DFT results

At the DFT (r2SCAN) level, Y2MgRh5Ge2 (P4/mbm) shows a Ge-site Vzz of -2.85 ×10²¹ V/m², an asymmetry parameter of the electric field gradient at Ge of 0.31, a modulus of the germanium nuclear quadrupole coupling e²Qq/h of 13.5 MHz and a maximum germanium nuclear quadrupole resonance (NQR) frequency of 2.24 MHz.

At the DFT (r2SCAN) level, hexagonal Co2P4RuW (P-6m2) shows a Ru-site Vzz of -3.54 ×10²¹ V/m², an asymmetry parameter of the electric field gradient at Ru of 0.00, a modulus of the ruthenium nuclear quadrupole coupling e²Qq/h of 39.3 MHz and a maximum ruthenium nuclear quadrupole resonance (NQR) frequency of 11.8 MHz.

At the r²SCAN+rVV10 level, tetragonal LaOSbTe2 (P4/nmm) shows a La-site Vzz of 12.4 ×10²¹ V/m², an asymmetry parameter of the electric field gradient at La of 0.00, a modulus of the lanthanum nuclear quadrupole coupling e²Qq/h of 61.8 MHz, a maximum lanthanum nuclear quadrupole resonance (NQR) frequency of 13.2 MHz, a Sb-site Vzz of -5.60 ×10²¹ V/m² and an asymmetry parameter of the electric field gradient at Sb of 0.00.

According to DFT (r2SCAN), orthorhombic EuH5Mn (Pnma) has a Eu-site Vzz of 4.82 ×10²¹ V/m², an asymmetry parameter of the electric field gradient at Eu of 0.29, a modulus of the europium nuclear quadrupole coupling e²Qq/h of 105 MHz, a maximum europium nuclear quadrupole resonance (NQR) frequency of 31.1 MHz, a Mn-site Vzz of 5.59 ×10²¹ V/m² and an asymmetry parameter of the electric field gradient at Mn of 0.16.

According to DFT (r2SCAN), monoclinic BiMgO5Ti (P2_1/c) has a Bi-site Vzz of -14.8 ×10²¹ V/m², an asymmetry parameter of the electric field gradient at Bi of 0.67, a modulus of the bismuth nuclear quadrupole coupling e²Qq/h of 151 MHz, a maximum bismuth nuclear quadrupole resonance (NQR) frequency of 24.2 MHz, a Mg-site Vzz of -0.94 ×10²¹ V/m² and an asymmetry parameter of the electric field gradient at Mg of 0.92.

According to r²SCAN+rVV10, monoclinic AlCsTe4Th (P2_1/m) has a Cs-site Vzz of 3.38 ×10²¹ V/m², an asymmetry parameter of the electric field gradient at Cs of 0.42, a modulus of the cesium nuclear quadrupole coupling e²Qq/h of 0.280 MHz, a maximum cesium nuclear quadrupole resonance (NQR) frequency of 0.059 MHz, an Al-site Vzz of 0.85 ×10²¹ V/m² and an asymmetry parameter of the electric field gradient at Al of 0.86.

According to DFT (r2SCAN), monoclinic Nb2O8Te (C2/m) has a Nb-site Vzz of 4.28 ×10²¹ V/m², an asymmetry parameter of the electric field gradient at Nb of 0.65, a modulus of the niobium nuclear quadrupole coupling e²Qq/h of 33.1 MHz, a maximum niobium nuclear quadrupole resonance (NQR) frequency of 5.33 MHz, a Te-site Vzz of -5.73 ×10²¹ V/m² and an asymmetry parameter of the electric field gradient at Te of 0.50.

According to DFT (r2SCAN), tetragonal Mn2NbPt (P4/mmm) has a Nb-site Vzz of 1.51 ×10²¹ V/m², an asymmetry parameter of the electric field gradient at Nb of 0.00, a modulus of the niobium nuclear quadrupole coupling e²Qq/h of 11.7 MHz, a maximum niobium nuclear quadrupole resonance (NQR) frequency of 1.95 MHz, a Mn-site Vzz of 1.33 ×10²¹ V/m² and an asymmetry parameter of the electric field gradient at Mn of 0.94.

According to DFT (r2SCAN), triclinic Pr2(C2O4)(HPO3)2·4H2O (P-1) has a C-site Vzz of 3.83 ×10²¹ V/m², an asymmetry parameter of the electric field gradient at C of 0.27, a P-site Vzz of 2.32 ×10²¹ V/m² and an asymmetry parameter of the electric field gradient at P of 0.69.

According to DFT (r2SCAN), LaRuSn2 (Cmcm) has a La-site Vzz of 7.26 ×10²¹ V/m², an asymmetry parameter of the electric field gradient at La of 0.20, a modulus of the lanthanum nuclear quadrupole coupling e²Qq/h of 36.1 MHz, a maximum lanthanum nuclear quadrupole resonance (NQR) frequency of 7.71 MHz, a Ru-site Vzz of -0.95 ×10²¹ V/m² and an asymmetry parameter of the electric field gradient at Ru of 0.81.

At the DFT (r2SCAN) level, monoclinic AsPS2Y4 (P2/m) shows an As-site Vzz of 1.35 ×10²¹ V/m², an asymmetry parameter of the electric field gradient at As of 0.21, a modulus of the arsenic nuclear quadrupole coupling e²Qq/h of 10.1 MHz, a maximum arsenic nuclear quadrupole resonance (NQR) frequency of 5.11 MHz, a P-site Vzz of 0.65 ×10²¹ V/m² and an asymmetry parameter of the electric field gradient at P of 0.20.

At the DFT (r2SCAN) level, tetragonal ordered Hf0.5Ti0.5CuSi2 (P4mm) shows a Hf-site Vzz of 2.44 ×10²¹ V/m², an asymmetry parameter of the electric field gradient at Hf of 0.00, a modulus of the hafnium nuclear quadrupole coupling e²Qq/h of 199 MHz, a maximum hafnium nuclear quadrupole resonance (NQR) frequency of 42.6 MHz, a Ti-site Vzz of -1.37 ×10²¹ V/m² and an asymmetry parameter of the electric field gradient at Ti of 0.00.

According to r²SCAN+rVV10, AcGaS3 (C2/m) has a Ga-site Vzz of 5.45 ×10²¹ V/m², an asymmetry parameter of the electric field gradient at Ga of 0.77, a modulus of the gallium nuclear quadrupole coupling e²Qq/h of 22.6 MHz, a maximum gallium nuclear quadrupole resonance (NQR) frequency of 12.3 MHz, an Ac-site Vzz of 21.9 ×10²¹ V/m² and an asymmetry parameter of the electric field gradient at Ac of 0.53.

At the r²SCAN+rVV10 level, orthorhombic AsCa3Sb (Pmmn) shows a Sb-site Vzz of -9.46 ×10²¹ V/m², an asymmetry parameter of the electric field gradient at Sb of 0.36, a modulus of the antimony nuclear quadrupole coupling e²Qq/h of 124 MHz, a maximum antimony nuclear quadrupole resonance (NQR) frequency of 36.4 MHz, an As-site Vzz of -2.76 ×10²¹ V/m² and an asymmetry parameter of the electric field gradient at As of 0.63.

According to r²SCAN+rVV10, orthorhombic As4Ca3In2 (Pnnm) has an In-site Vzz of -2.94 ×10²¹ V/m², an asymmetry parameter of the electric field gradient at In of 0.71, a modulus of the indium nuclear quadrupole coupling e²Qq/h of 54.9 MHz and a maximum indium nuclear quadrupole resonance (NQR) frequency of 8.76 MHz.

At the r²SCAN+U level, trigonal Ba3NbO9Ti2 (P-3m1) shows a Nb-site Vzz of -0.23 ×10²¹ V/m², an asymmetry parameter of the electric field gradient at Nb of 0.00, a modulus of the niobium nuclear quadrupole coupling e²Qq/h of 1.78 MHz and a maximum niobium nuclear quadrupole resonance (NQR) frequency of 0.297 MHz.

At the DFT (r2SCAN) level, tetragonal Ga7IrSr2 (P-4m2) shows a Sr-site Vzz of -1.99 ×10²¹ V/m², an asymmetry parameter of the electric field gradient at Sr of 0.46, a modulus of the strontium nuclear quadrupole coupling e²Qq/h of 14.7 MHz and a maximum strontium nuclear quadrupole resonance (NQR) frequency of 2.41 MHz.

According to DFT (r2SCAN), cubic Fe4MoZr (F-43m) has a Zr-site Vzz of 0.00 ×10²¹ V/m², a Mo-site Vzz of 0.00 ×10²¹ V/m², a Fe-site Vzz of -4.55 ×10²¹ V/m² and an asymmetry parameter of the electric field gradient at Fe of 0.00.

According to DFT (r2SCAN), monoclinic HNaS (P2_1/m) has a Na-site Vzz of -0.085 ×10²¹ V/m², an asymmetry parameter of the electric field gradient at Na of 0.37, a modulus of the sodium nuclear quadrupole coupling e²Qq/h of 0.213 MHz, a maximum sodium nuclear quadrupole resonance (NQR) frequency of 0.109 MHz, a H-site Vzz of 2.20 ×10²¹ V/m² and an asymmetry parameter of the electric field gradient at H of 0.01.

According to r²SCAN+rVV10, orthorhombic As2GeTe4 (Pnma) has a Ge-site Vzz of -4.61 ×10²¹ V/m², an asymmetry parameter of the electric field gradient at Ge of 0.14, a modulus of the germanium nuclear quadrupole coupling e²Qq/h of 21.8 MHz and a maximum germanium nuclear quadrupole resonance (NQR) frequency of 3.64 MHz.

At the DFT (r2SCAN) level, tetragonal In3La2 (P4/mbm) shows a La-site Vzz of -8.13 ×10²¹ V/m², an asymmetry parameter of the electric field gradient at La of 0.67, a modulus of the lanthanum nuclear quadrupole coupling e²Qq/h of 40.5 MHz and a maximum lanthanum nuclear quadrupole resonance (NQR) frequency of 8.27 MHz.

According to DFT (r2SCAN), orthorhombic AgGe3Y2 (Fmmm) has an Ag-site Vzz of 2.60 ×10²¹ V/m² and an asymmetry parameter of the electric field gradient at Ag of 0.04.

At the DFT (r2SCAN) level, monoclinic Ba2Sc3Sn4 (P2_1/c) shows a Ba-site Vzz of 8.03 ×10²¹ V/m², an asymmetry parameter of the electric field gradient at Ba of 0.37, a modulus of the barium nuclear quadrupole coupling e²Qq/h of 45.8 MHz and a maximum barium nuclear quadrupole resonance (NQR) frequency of 23.4 MHz.

At the r²SCAN+rVV10 level, rhombohedral Ce3Li3Se8U (R-3m) shows a Li-site Vzz of 0.025 ×10²¹ V/m², an asymmetry parameter of the electric field gradient at Li of 0.25, a modulus of the lithium nuclear quadrupole coupling e²Qq/h of 0.024 MHz and a maximum lithium nuclear quadrupole resonance (NQR) frequency of 0.012 MHz.